CrMnAgCl6 [P-31c, trigonal]
functional: r2SCAN+U
ΔE_hull: 9 meV per atom
mass density: 3.49 g/cm^3

Sn2MgSb2 [Cmc21, orthorhombic]
functional: r²SCAN
cell length a: 4.678 Å
unit-cell parameter b: 17.41 Å
c-axis lattice parameter: 7.199 Å
mass density: 5.724 g/cm^3
average nearest-neighbor distance: 2.959 Å
shortest interatomic contact: 2.901 Å

HfBi2CaO6 [R3, rhombohedral], chromium atom occupying a hafnium lattice site
functional: r2SCAN with HSE06 band edges
remark: further charges may be stable
(+1/0) donor level above the valence band: 1.46 eV
(+1/0) donor level below the conduction band: 2.83 eV
(0/−1) acceptor level above the valence band: 1.60 eV
(0/−1) acceptor level below the conduction band: 2.69 eV

wurtzite AlSb, p-type carriers
functional: r2SCAN+SOC
remark: The undoped crystal's own electrons and holes change the coefficient by 10 μV/K or more up to 10¹⁸ per cm³ at 900 K, and the second set's often at heavier doping and lower temperature too. Those values hang on the gap, and on giving electrons and holes the same relaxation time. r2SCAN usually makes a gap too narrow. HSE06 gives these bands a gap of 1.42 eV
peak τ-scaled power factor σS²/τ at 300 K under the constraint abs(S) ≥ 100 μV K⁻¹: 3.3 ×10¹⁰ W/(m K² s)